With DFT (r2SCAN), we obtain for stillwellite-type BaBAsO5 (temperature: 300 K) a κ-weighted median phonon speed of 2.6 km/s.
Calculations on Ta2Pr2O7Cl2 (#12) (temperature: 300 K) with DFT (r2SCAN) yield a median vg of heat-carrying phonons along the direction of lowest κ of 1.9 km/s and a median τph (heat carriers, lowest-κ direction) of 16 ps.
Calculations on PdMn3O8 (#166) (temperature: 300 K) with r2SCAN+U+rVV10 yield a median vg of heat-carrying phonons along the direction of lowest κ of 1.5 km/s and a median τph (heat carriers, lowest-κ direction) of 42 ps.
Calculations on AgP3O9 (#20) (temperature: 300 K) with DFT (r2SCAN) yield a κ-weighted median phonon speed of 2.4 km/s.
With r2SCAN+rVV10, we obtain for SnTeSe4 (P2/m) (at 600 K) a v_median of heat carriers along the axis of largest κ of 1.7 km/s and a median τ of heat-carrying phonons along the κ_max direction of 6.0 ps.
Calculations on FeSr2O3Cl (#129) (temperature: 300 K) with r2SCAN+U yield a median vg of heat-carrying phonons along the direction of lowest κ of 1.7 km/s and a median τph (heat carriers, lowest-κ direction) of 12 ps.
Calculations on Sr5O13P3 (#176) (temperature: 300 K) with DFT (r2SCAN) yield a κ-weighted median phonon speed of 2.8 km/s.
With DFT (r2SCAN), we obtain for IrBiAc2O8 (#2) (temperature: 300 K) a v_median of heat carriers along the axis of largest κ of 1.9 km/s and a median τ of heat-carrying phonons along the κ_max direction of 17 ps.
Calculations on Eu2TiO5 (Pnma) (at 300 K) with DFT (r2SCAN) yield a median vg of heat-carrying phonons along the direction of lowest κ of 2.8 km/s and a median τph (heat carriers, lowest-κ direction) of 26 ps.
Calculations on FeBr3 (#148) (temperature: 300 K) with r2SCAN+U+rVV10 yield a median vg of heat-carrying phonons along the direction of lowest κ of 1.3 km/s and a median τph (heat carriers, lowest-κ direction) of 17 ps.
Calculations on Ca3Cu2O4Br2 (I4/mmm) (at 300 K) with r2SCAN+rVV10 yield a v_median of heat carriers along the axis of largest κ of 2.3 km/s and a median τ of heat-carrying phonons along the κ_max direction of 3.0 ps.
With r2SCAN+U, we obtain for alpha-MnNaO2 (temperature: 600 K) a median vg of heat-carrying phonons along the direction of lowest κ of 2.4 km/s and a median τph (heat carriers, lowest-κ direction) of 2.5 ps.
With DFT (r2SCAN), we obtain for Ca4LuO(BO3)3 (Cm) (at 300 K) a κ-weighted median phonon speed of 2.7 km/s.
With r2SCAN+rVV10, we obtain for SrCaMgBi2 (Cmc21) (at 300 K) a median vg of heat-carrying phonons along the direction of lowest κ of 1.1 km/s and a median τph (heat carriers, lowest-κ direction) of 15 ps.
With r2SCAN+rVV10, we obtain for rhombohedral BN (temperature: 600 K) a v_median of heat carriers along the axis of largest κ of 10 km/s and a median τ of heat-carrying phonons along the κ_max direction of 2.7 ps.
Calculations on VOBr (#59) (temperature: 300 K) with r2SCAN+U+rVV10 yield a v_median of heat carriers along the axis of largest κ of 2.5 km/s and a median τ of heat-carrying phonons along the κ_max direction of 8.8 ps.